DFT results

Pd₂AgAu (space group Imma, No. 74) | r2SCAN | average Bader volume of Pd: 15.7 Å^3 | average Bader volume of Ag: 14.9 Å^3 | average Bader volume of Au: 17.9 Å^3
Rb2NaAsCl6 (space group I4/m) | HSE06 | theoretical band-gap energy: 4.1 eV
Ca₃AlAs₃ (space group Pnma, No. 62) | r2SCAN shifted to the HSE06 gap | long-wavelength refractive index: 2.91 | electronic dielectric constant: 8.45 | refractive index at 589 nm: 3.39 | optical anisotropy Δn in the long-wavelength limit: 0.026 | birefringence at 589 nm: 0.016 | direct absorption onset at α = 1 μm⁻¹: 1.88 eV
HfCoAs (space group F-43m, No. 216), at 300 kelvin | r2SCAN | median mean free path of heat-carrying phonons: 96 nm | thermal-conductivity-weighted median phonon group velocity: 2.7 km s⁻¹ | median phonon lifetime (heat-carrying modes): 33 ps
chalcopyrite BeSiN2 (space group I-42d) | GW (G₀W₀@r2SCAN) | theoretical direct gap Eg^dir: 5.72 eV | Z(VBM): 0.81 | quasiparticle weight at the conduction band minimum: 0.85
LiPuSbS₄ (space group Imma, No. 74) | r2SCAN+rVV10 | electron m* (∥ b): 6.5 m₀ | c-axis electron effective mass: 18 m₀ | electron effective mass along a: 35 m₀
BaAu2ZnIn (space group I-4m2) | r2SCAN | shear modulus: 13.9 GPa | Young modulus: 38.8 GPa | transverse contraction ratio: 0.40 | density: 9.57 g cm⁻³ | hydrostatic bulk modulus: 61.5 GPa | universal anisotropy factor AU: 1.4
LiAlF4 (space group P21/c), (11-1) surface | r2SCAN+rVV10 | surface semilocal EA: 1.50 eV | surface ionization energy (IE) calculated with a semilocal XC functional: 10.30 eV
ZrMn₂Si₂ (space group I4/mmm, No. 139) | r2SCAN | number of 4d electrons per zirconium atom in filled states: 3.2 | mean energy of the filled zirconium 4d states measured from the Fermi level: -2.53 eV | number of 3d electrons per manganese atom in filled states: 5.9 | mean energy of the filled manganese 3d states measured from the Fermi level: -2.20 eV | number of 3p electrons per silicon atom in filled states: 3.1 | mean energy of the filled silicon 3p states measured from the Fermi level: -3.81 eV
AsSe₂ (310) surface (space group C2/m, No. 12), top layer Se, then Se and As | r2SCAN+rVV10 | surface energy γ: 0.2 J m⁻²
Ca(XeF₂)₄(AsF₆)₂ (space group P2₁, No. 4) | r2SCAN+rVV10 | Ca-site Vzz: -0.88 ×10²¹ V/m² | ηQ(Ca): 0.67 | magnitude of e²qQ/h at the Ca site: 0.864 MHz | highest-frequency Ca NQR line: 0.176 MHz
K₂FeF₅ (space group C2/m, No. 12) | r2SCAN+U | Fe-site Vzz: -2.28 ×10²¹ V/m² | ηQ(Fe): 0.60